Simulation summary

formula, space group, theory, result
orthorhombic CdIrAlSn, Cmc2₁, SOGGA, conventional cell volume 296.0 Å³; number of formula units Z 4
cubic Sc₁₆IrZnGa₆Al₈, Fm3̄m, r²SCAN, conventional cell volume 2395 Å³; number of atoms in the cell 128
tetragonal YCo₂Al₂, I4/mmm, r²SCAN, conventional cell volume (Z = 2) 161.5 Å³
CLYC (CLYC), -, r²SCAN, conventional cell volume (40 atoms) 1150 Å³
orthorhombic Zr₂WVO₈, Cmmm, PBEsol, conventional cell volume (24 atoms) 283.6 Å³
Fe9Si4C2, I-42m, PBE, conventional cell volume (30 atoms) 303.0 Å³
rock-salt rubidium fluoride, Fm3̄m, PBE, conventional cell volume (Z = 4) 192.7 Å³; volume per atom 24.09 Å³
orthorhombic Si₂O₃Br₂, Cmcm, r2SCAN+rVV10, conventional cell volume 673.7 Å³; number of formula units Z 4
GaAl3N2As2, Cm, r2SCAN+D3(BJ), conventional cell volume (16 atoms) 247.8 Å³; volume per atom 15.49 Å³
triclinic Ni₃Ir₅Al₃Si₅, P1, r²SCAN, conventional cell volume (16 atoms) 205.1 Å³
Zn2SeS, P-4m2, SevenNet-l3i5+D3(BJ) (machine-learned potential), conventional cell volume (4 atoms) 84.42 Å³
ZrPtPdZn, Imm2, PET-OMat-S (machine-learned potential), conventional cell volume (8 atoms) 134.3 Å³
tetragonal Hf₄NbC₅, I4/m, r²SCAN, conventional cell volume (Z = 2) 244.0 Å³
rhombohedral NbAl, R3̄m, PET-MAD-S 1.6 (machine-learned potential), conventional cell volume (hexagonal axes) 101.9 Å³; number of atoms in the cell 6
Sc2N, P63mc, PET-OMAD-S (machine-learned potential), conventional cell volume (6 atoms) 93.42 Å³; volume per atom 15.57 Å³
cubic SrCaOsH₆, F4̄3m, MACE-MPA-0 (machine-learned potential), conventional cell volume (Z = 4) 418.7 Å³
cubic silver, Pm3̄n, r2SCAN+rVV10, conventional cell volume (8 atoms) 139.8 Å³; volume per atom 17.47 Å³
TiTaNbRu9, P4mm, MACE-MPA-0 (machine-learned potential), conventional cell volume (12 atoms) 177.5 Å³
hexagonal RaBe₃O₄, P6̄2c, r²SCAN, conventional cell volume (Z = 2) 179.2 Å³
RuCo3Cu, R3m, PBEsol, "conventional cell volume (hexagonal axes, 15 atoms) 170.3 Å³; volume per atom 11.35 Å³"
tetragonal Nb₅Ga₃, I4/mcm, r²SCAN, conventional cell volume (Z = 4) 537.9 Å³
B8 barium oxide, -, MS0, conventional cell volume 81.92 Å³; number of atoms in the cell 4
tetragonal NaAgF₄, I4/mcm, r²SCAN, conventional cell volume 314.4 Å³; number of atoms in the cell 24
tetragonal BaCuSn₃, I4mm, PBEsol, conventional cell volume 260.4 Å³; number of formula units Z 2
tetragonal Y₂VAsO₈, I4̄m2, HSE06, conventional cell volume (24 atoms) 316.5 Å³; volume per atom 13.19 Å³
tetragonal BiScInN₃, I4mm, PET-MAD-S 1.6 (machine-learned potential), conventional cell volume (12 atoms) 164.7 Å³; volume per atom 13.73 Å³
tetragonal V₄MoAl, P4/mmm, r2SCAN+SOC, conventional cell volume (6 atoms) 83.37 Å³
monoclinic Sb₄PO₄I, C2/m, MACE-MPA-0 (machine-learned potential), conventional cell volume (20 atoms) 412.1 Å³
monoclinic RuCu₃, C2/m, PBEsol, conventional cell volume (Z = 2) 96.09 Å³
rhombohedral WTi₂V₂C₅, R3m, GFN1-xTB (tight binding), conventional cell volume (hexagonal axes) 273.0 Å³; number of formula units Z 3
hexagonal LaInGa, P6̄m2, SevenNet-0 (machine-learned potential), conventional cell volume (Z = 1) 80.76 Å³; volume per atom 26.92 Å³
tetragonal MnRuSn₄, I422, MACE-MPA-0 (machine-learned potential), conventional cell volume (12 atoms) 240.8 Å³; volume per atom 20.07 Å³